Task: estimate the r²SCAN result for TaWB2 (Amm2).
Answer: total magnetic moment per formula unit 0.00 μB

Task: estimate the HSE result for orthorhombic PrSn₂ (Cmmm) (remark: other calculations of this phase find no net moment).
Answer: total magnetic moment per formula unit 2.10 μB

Q: What does r2SCAN+rVV10 give for La2In2Br (P63/mmc)?
A: The total magnetic moment per formula unit is 0.00 μB.

Task: estimate the GGA-PBEsol result for RbGeCl3 (R3m).
Answer: total magnetic moment per formula unit 0.00 μB

Q: What does r2SCAN+rVV10 give for TaNbO4 (Cmmm)?
A: The total magnetic moment per formula unit is 0.00 μB.

Q: What does r²SCAN give for rhombohedral TiHf₄ (R-3m) (remark: another spin order may be lower)?
A: The total magnetic moment per formula unit is 3.52 μB.

Q: What does r²SCAN give for Y2Zr2N3 (C2/m)?
A: The total magnetic moment per formula unit is 0.00 μB.

Task: estimate the r²SCAN result for rhombohedral Pr₂MgAu₅Hg₂ (R-3m) (remark: 4f moments left out).
Answer: total magnetic moment per formula unit 0.00 μB

Task: estimate the r²SCAN result for trigonal Zr₆N (P-3m1).
Answer: total magnetic moment per formula unit 0.00 μB

Task: estimate the r²SCAN result for V8Mn2Fe (C2/m).
Answer: total magnetic moment per formula unit 0.32 μB

Q: What does GGA-PBEsol give for hexagonal Ba₃Pd₂Bi₂S (P6₃/mmc)?
A: The total magnetic moment per formula unit is 0.00 μB.

Task: estimate the r²SCAN result for 1T-ZrTe2 (P-3m1).
Answer: total magnetic moment per formula unit 0.00 μB

Q: What does r²SCAN give for VSb2 (I4/mcm)?
A: The total magnetic moment per formula unit is 0.00 μB.

Q: What does r2SCAN+U+rVV10 give for rhombohedral Mn₇Cl₁₂ (R-3m) (remark: the magnetic order is undecided)?
A: The total magnetic moment per formula unit is 15.00 μB.

Q: What does GGA-PBEsol give for tetragonal CrPd₆In (P4/mmm)?
A: The total magnetic moment per formula unit is 0.00 μB.

Q: What does GGA-PBE give for matlockite-type BaIF (P4/nmm)?
A: The total magnetic moment per formula unit is 0.00 μB.